Simulation summary

| Crystal | Space group | Case | Theory | Phonon frequency below which 50% of the heat is carried for a grain size of 100 nm [cm^-1] | Phonon frequency below which 90% of the heat is carried for a grain size of 100 nm [cm^-1] |
|---|---|---|---|---|---|
| monoclinic LuY3O6 (lutetium yttrium oxide) | C2, no. 5 | at 600 K | DFT-r2SCAN | 63 | 131 |